Computed values

According to PBEsol, LuCo3B2 in P6/mmm has a cell volume of 61.71 Å³ and a number of formula units Z of 1. At the PET-OMat-S (machine-learned potential) level, MgCd3Te4 in Fmm2 shows a cell volume of 1147 Å³ and a number of atoms in the cell of 32.